Task: estimate the optB88-vdW result for CaMgO2 in P4/nmm.
Answer: volume of the conventional unit cell 102.3 Å³ and number of atoms in the cell 8

Task: estimate the revTPSS result for trigonal InAl₃Sb₂P₂ in #156.
Answer: conventional cell volume 209.1 Å³ and number of formula units Z 1

Task: estimate the rev-vdW-DF2 result for trigonal InSiSe₃ in #162.
Answer: cell volume V (10 atoms) 251.0 Å³

Task: estimate the r2SCAN result for rhombohedral Ta₅W₂Fe₆ in #166.
Answer: unit cell volume (hexagonal axes) 565.1 Å³ and number of atoms in the cell 39

Task: estimate the r2SCAN result for rhombohedral MgZr₃Fe₈ in #160.
Answer: unit cell volume (hexagonal axes) 525.2 Å³ and number of atoms in the cell 36

Task: estimate the PET-OMAD-S (machine-learned potential) result for cubic PdBiSe in #198.
Answer: unit cell volume 264.5 Å³ and number of formula units Z 4

Q: What does PBEsol give for Co2CuAl in P4/mmm?
A: The unit cell volume is 44.04 Å³ and the number of atoms in the cell is 4.

Task: estimate the r2SCAN result for cubic LiMgPdGe in #216.
Answer: unit-cell volume (16 atoms) 240.5 Å³